When Cs2FeSbS4 [C2] is calculated with r2SCAN+rVV10, the net magnetization is 0.0 μB/atom.
When Lu4S5 [I4/m, tetragonal] is calculated with r²SCAN, the net magnetization is 0.0 μB/atom.
When Zr2Ti [P-62m, hexagonal] is calculated with r²SCAN, the net magnetization is 0.0 μB/atom.
We ran r2SCAN+U on Ca2FeGaO5 [Ima2] and found that its net magnetization is 0.0 μB/atom.
When LiGdO2 [R-3m, rhombohedral] is calculated with r²SCAN, the net magnetization is 0.0 μB/atom.
When elpasolite Cs2NaBiF6 [Fm-3m, cubic] is calculated with r²SCAN, the net magnetization is 0.0 μB/atom.
We ran r²SCAN on Na3Ru4P4 [I4/mmm, tetragonal] and found that its net magnetization is 0.0 μB/atom.
We ran r²SCAN on TiFe4Si3 [P4/mmm] and found that its net magnetization is 0.0 μB/atom.
When Pr2PbN [P63/mmc, hexagonal] is calculated with r²SCAN (remark: 4f moments left out), the net magnetization is 0.0 μB/atom.
When Rb2NaSbCl6 [Fm-3m, cubic] is calculated with r2SCAN+rVV10, the net magnetization is 0.0 μB/atom.
We ran GGA-PBE on YHg2 [P6/mmm, hexagonal] and found that its net magnetization is 0.0 μB/atom.
When Sc6Pt8F3 [Pm-3m] is calculated with r2SCAN+rVV10, the net magnetization is 0.1 μB/atom.
We ran r2SCAN+rVV10 on GeAsSe [P-3m1, trigonal] and found that its net magnetization is 0.0 μB/atom.
We ran r²SCAN on TlBa2TaO6 [I4/m, tetragonal] and found that its net magnetization is 0.0 μB/atom.
When SrLu2Se4 [Pnma, orthorhombic] is calculated with r2SCAN+rVV10, the net magnetization is 0.0 μB/atom.
We ran r²SCAN on HfZrCu [I4mm, tetragonal] and found that its net magnetization is 0.0 μB/atom.
When RbAlTe2 [C2/c, monoclinic] is calculated with r²SCAN, the net magnetization is 0.0 μB/atom.
When Pt8Si [Cmmm, orthorhombic] is calculated with r²SCAN, the net magnetization is 0.0 μB/atom.
We ran GGA-PBE on CeMgAg [P-62m, hexagonal] and found that its net magnetization is 0.0 μB/atom.
When Hg3Nb2S2Cl12 [R-3m, rhombohedral] is calculated with GGA-PBE, the net magnetization is 0.0 μB/atom.
We ran r2SCAN+U on SrVF4 [Cmc21, orthorhombic] and found that its net magnetization is 0.0 μB/atom.
When Mn2PN3 [P31, trigonal] is calculated with r2SCAN+rVV10, the net magnetization is 1.7 μB/atom.
When sodium tetrachlorocobaltate (Na2CoCl4) [Fd-3m, cubic] is calculated with r2SCAN+U, the net magnetization is 0.0 μB/atom.
When La3Fe5O12 [R3] is calculated with r²SCAN, the net magnetization is 0.2 μB/atom.